Task: estimate the r2SCAN+rVV10 result for monoclinic Ra4IrI4 (C2/m).
Answer: E_form -1.36 eV per atom

Task: estimate the r²SCAN result for rhombohedral IrYF6 (R-3) (remark: doubtful: it relaxed to a cell whose proportions differ from the given one's by over 8%).
Answer: softest optical mode frequency at q = 0 (negative if unstable) 116.8 cm^-1

Task: estimate the HSE06 + SOC result for electrons in Lu2Ta2O7 (Fd-3m).
Answer: (PF/τ)_max (300 K) 8.7 ×10¹⁰ W/(m K² s), (PF/τ)_max (600 K) 17 ×10¹⁰ W/(m K² s) and (PF/τ)_max (900 K) 13 ×10¹⁰ W/(m K² s)

Q: What does r2SCAN+rVV10 give for Pmmn RuB2(001) on C2/m In2Si2O7(110) (remark: this method failed a lab check: work of separation)?
A: The work per unit area to separate the interface into two free surfaces is 1.83 J m⁻².

Task: estimate the r²SCAN result for monoclinic Ca2Ir2Si2B (C2/m).
Answer: volume-normalized absorption cross section of a small nanosphere in water (400–700 nm) 15 μm²/μm³ and volume-normalized absorption cross section of a small nanosphere in water (700–1350 nm) 7.4 μm²/μm³

Q: What does r2SCAN+rVV10 give for monoclinic KCrP2SeS6 (C2)?
A: The electron effective mass is 4.60 m_e.

Task: estimate the GGA-PBEsol result for AlTlBi2 (I-42d).
Answer: softest optical mode frequency at q = 0 (negative if unstable) 13.01 cm^-1

Task: estimate the r2SCAN+rVV10 result for cubic ZnAl2Te4 (zinc aluminum telluride) (Fd-3m).
Answer: splitting of the top two valence bands 0.23 eV

Q: What does WC give for orthorhombic BaPdBi2 (Cmcm) (fixed BaPdSb2 cell)?
A: The mean density of states in a window of roughly ±0.2 eV centred on EF is 0.300 states/eV per atom.

Task: estimate the r²SCAN result for K2Cr2NpS6 (C2/m).
Answer: principal EFG component Vzz at the K site -2.78 ×10²¹ V/m², asymmetry parameter of the electric field gradient at K 0.13, magnitude of CQ(K) 4.05 MHz, highest pure quadrupole resonance frequency of potassium 2.03 MHz, principal EFG component Vzz at the Cr site -0.60 ×10²¹ V/m² and asymmetry parameter of the electric field gradient at Cr 0.05

Q: What does HSE06+D3 give for a nanosheet of monoclinic Sb6STe8 (Cm) (layer count 1)?
A: The cleaving energy is 0.25 J m⁻².

Task: estimate the r²SCAN result for orthorhombic Pt3AgO (Pmmm).
Answer: ρ 16.05 g/cm^3, signed distance to the hull of all other phases (positive above) 108 meV/atom, cohesive energy 4.68 eV per atom and density of states at the Fermi energy 0.95 per eV per atom

Task: estimate the r2SCAN + SOC result for negative charge carriers (e⁻) in orthorhombic Ba2LaSnS5 (Cmc2_1) (remark: The undoped crystal's own electrons and holes change the coefficient by 10 μV/K or more up to 10²¹ per cm³ at 300 K, up to 10²¹ at 600 K and up to 10²¹ at 900 K, and the second set's often at heavier doping and lower temperature too. Those values, of which some even have their sign reversed, hang on the overlap, and on giving electrons and holes the same relaxation time. r2SCAN can close a real gap. HSE06 gives these bands no gap).
Answer: 600 K Seebeck coefficient when doped to 1e+18 carriers per cubic centimeter 4 μV/K, 600 K Seebeck coefficient when doped to 1e+19 carriers per cubic centimeter 4 μV/K, 600 K Seebeck coefficient when doped to 1e+20 carriers per cubic centimeter 5 μV/K and 600 K Seebeck coefficient when doped to 1e+21 carriers per cubic centimeter 12 μV/K

Q: What does DD-RSH-CAM give for the point defect F_O in monoclinic CaH2P2O7 (calcium acid pyrophosphate) (C2/c) (Wyckoff site 8f, x = 0.09, y = 0.24, z = 0.6)?
A: The transition level (1-/1+) above Ev is 7.22 eV and the transition level (1-/1+) below Ec is 3.46 eV.

Task: estimate the r2SCAN with HSE06 band edges result for N on B's site in Sr2CaBN3 (P4/mmm) (remark: further charges may be stable).
Answer: number of unpaired electrons (q = 0) 0.00 and number of unpaired electrons (q = -1) 1

Task: estimate the r2SCAN+rVV10 result for monoclinic Tl3PaSn2S6 (C2/m).
Answer: number of electrons in occupied 5s states per Sn atom 1.9, Sn 5s-band center vs. VBM (occupied states) -4.95 eV, number of electrons in occupied 5p states per Sn atom 1.5, number of electrons in occupied 3p states per S atom 4.5 and S 3p-band center vs. VBM (occupied states) -2.57 eV